compound, symmetry, case, functional, remark, result
Sc2NbSb, P4/mmm, -, MS-B86bl, -, density of states within about 0.2 eV of the Fermi energy 1.168 states/eV per atom; Fermi-surface average of vF 2.885 10⁵ m/s
ZnRuSbO6, P42nm, -, r2SCAN, -, theoretical lowest direct bandgap 0.62 eV; theoretical Eg (with SOC) 0.56 eV
Ba2ScGaO5, Imma, electrons, HSE06+SOC, -, Seebeck coefficient at 600 K and a carrier concentration of 1e+18 cm⁻³ -517 uV/K; Seebeck coefficient at 600 K and a carrier concentration of 1e+19 cm⁻³ -321 uV/K; Seebeck coefficient at 600 K and a carrier concentration of 1e+20 cm⁻³ -143 uV/K; Seebeck coefficient at 600 K and a carrier concentration of 1e+21 cm⁻³ -39 uV/K
(110) MgRuO4 surface, P2/c, terminated by 2 O (out of 3 O) over O (out of 3 O) and O, r2SCAN, -, workfunction 6.17 eV
TaPd6Al, P4/mmm, -, MACE-MPA-0 (machine-learned potential), -, lowest zone-center optical phonon frequency (negative if imaginary) 97.42 cm-1
PaTa2B3O12, Fddd, (131) surface, r2SCAN, -, surface ionization potential 7.28 eV
LaMoO4, C2/c, -, PBEsol+U, without LO-TO splitting, highest optical phonon frequency at Γ 770 cm-1
LaPt4Zn2, I4/mmm, -, LDA, -, theoretical VBM–CBM gap 0.00 eV
Ca2HgO3, R-3m, -, MACE-MPA-0 (machine-learned potential), -, cell volume per atom 16.4 Å³/atom
Cd2Y4Au4ZnAgIn6, Imm2, -, r2SCAN, -, density of states within about 0.4 eV of the Fermi energy 0.309 states/eV per atom
ScIrIn, P-62m, -, r2SCAN, -, volume-specific absorption cross-section σ_abs/V of a small sphere in H₂O (400–700 nm) 12 μm²/μm³; volume-specific absorption cross-section σ_abs/V of a small sphere in H₂O (700–1350 nm) 7.5 μm²/μm³
(100) cotunnite-type PbBr2 surface, Pnma, "terminated by Br over Br and Pb, from the bulk band edges", HSE06, -, surface ionization potential 7.72 eV
cuprite Cu2O, -, "C at the O position (C_O), Δμ at the growth limit of lowest defect ΔHf", r2SCAN with HSE06 band edges, -, ΔEf(q = -2) with the Fermi energy at the VBM 7.66 eV
Sn2O3, C2/m, at 300 kelvin, r2SCAN+rVV10, -, constant-volume heat capacity 2.09 MJ/(m³ K); third-order force as a percentage of the second-order force for classical thermal displacements 16
Hf4SnSb7, Pm, -, r2SCAN, -, closest Sn–Sb contact distance 2.90 Å; closest Hf–Sb contact distance 2.91 Å; closest Hf–Sn contact distance 2.93 Å
Ti2IrPt, Cmmm, -, r2SCAN, -, "resistivity × MFP, worst axis 10.5 ×10⁻¹⁶ Ω m²"